Computed values

1. Zn2CdMgO4 (No. 6), 1 + 1 superlattice: PBEsol average bond length from Cd to its 4 closest atoms 2.173 Å, average bond length from Mg to its 4 closest atoms 2.000 Å